Calculated properties

r2SCAN meta-GGA gives monoclinic Y2B5 (space group C2/c, #15) an average interband ε₂ between 800 and 2500 nm of 25.

r2SCAN meta-GGA predicts that La2TiIr4Ga3 (space group P-4m2) has an average interband ε₂ between 800 and 2500 nm of 34.

r2SCAN meta-GGA predicts that monoclinic Au5Al (space group C2/m, #12) has an average interband ε₂ between 800 and 2500 nm of 37.

r2SCAN meta-GGA predicts that rhombohedral RhTi3S6 (space group R-3, #148) has an average interband ε₂ between 800 and 2500 nm of 23.

r2SCAN meta-GGA predicts that tetragonal YRhIrGa2 (space group I-4m2, #119) has an average interband ε₂ between 800 and 2500 nm of 22.

r2SCAN meta-GGA gives tetragonal V2MoRu3 (space group P4/mmm, #123) an average interband ε₂ between 800 and 2500 nm of 61.

r2SCAN meta-GGA gives tetragonal TaV5Mo4 (space group P4/mmm, #123) an average interband ε₂ between 800 and 2500 nm of 40.

r2SCAN meta-GGA predicts that monoclinic Sc3Al2Ge4 (space group C2/m, #12) has an average interband ε₂ between 800 and 2500 nm of 28.

r2SCAN meta-GGA predicts that Hf4CTe5 (space group C2/m) has an average interband ε₂ between 800 and 2500 nm of 13.

r2SCAN meta-GGA predicts that hexagonal Zr2RuGa3 (space group P6_3/mmc, #194) has an average interband ε₂ between 800 and 2500 nm of 34.

r2SCAN meta-GGA predicts that orthorhombic ordered NiGe0.5Si0.5 (space group Pmn2_1, #31) has an average interband ε₂ between 800 and 2500 nm of 17.

r2SCAN+rVV10 gives HfSiTe (space group P4/nmm) an average interband ε₂ between 800 and 2500 nm of 10.

r2SCAN meta-GGA predicts that orthorhombic HfTiN (space group Cmmm, #65) has an average interband ε₂ between 800 and 2500 nm of 23.

r2SCAN meta-GGA gives orthorhombic TaNbMnB4 (space group Imm2, #44) an average interband ε₂ between 800 and 2500 nm of 40.

r2SCAN+rVV10 gives orthorhombic Sr2RhAs (space group Amm2, #38) an average interband ε₂ between 800 and 2500 nm of 6.7.

r2SCAN meta-GGA predicts that monoclinic La3RhIr (space group C2/m, #12) has an average interband ε₂ between 800 and 2500 nm of 29.

r2SCAN meta-GGA gives tetragonal Ta5Rh4Pd (space group P4/mmm, #123) an average interband ε₂ between 800 and 2500 nm of 30.

r2SCAN meta-GGA gives orthorhombic La2CuGa3 (space group Pmm2, #25) an average interband ε₂ between 800 and 2500 nm of 34.

r2SCAN meta-GGA predicts that orthorhombic Ta3Rh3Pd2 (space group Pmmm, #47) has an average interband ε₂ between 800 and 2500 nm of 44.

r2SCAN meta-GGA predicts that tetragonal CaNiRhAs2 (space group I-4m2, #119) has an average interband ε₂ between 800 and 2500 nm of 25.

r2SCAN meta-GGA predicts that tetragonal LaAu2InGe (space group P4/nmm, #129) has an average interband ε₂ between 800 and 2500 nm of 24.

r2SCAN meta-GGA gives rhombohedral TlMnSe2 (space group R-3m, #166) an average interband ε₂ between 800 and 2500 nm of 17.

r2SCAN meta-GGA gives orthorhombic YRhIr (space group Imma, #74) an average interband ε₂ between 800 and 2500 nm of 61.

r2SCAN meta-GGA gives hexagonal V4InGaC2 (space group P-6m2, #187) an average interband ε₂ between 800 and 2500 nm of 26.